r2SCAN+U gives Rb3AcPu2O9 in C2, monoclinic a unit cell volume (30 atoms) of 523.8 Å³ and a volume per atom of 17.46 Å³.
r²SCAN predicts that YRhB2O6 in P-1, triclinic has a unit cell volume (30 atoms) of 294.0 Å³.
HSE06 predicts that Zn2SnSiSb4 in I-4, tetragonal has a unit cell volume of 473.8 Å³ and a number of formula units Z of 2.
PBE+D3 predicts that Al4PN3 in P-43m, cubic has a unit cell volume (8 atoms) of 102.2 Å³.
GGA-PBE gives MgIn in P4/mmm, tetragonal a unit cell volume (2 atoms) of 46.66 Å³.
r²SCAN predicts that wülfingite (Zn(OH)2) has a unit cell volume (20 atoms) of 209.4 Å³ and a volume per atom of 10.47 Å³.
GGA-PBEsol gives MoSi in Pm-3m, cubic a unit cell volume of 27.61 Å³, a number of atoms in the cell of 2 and a volume per atom of 13.80 Å³.
optB88-vdW gives YAuAg in Cmcm a unit cell volume (Z = 4) of 259.7 Å³.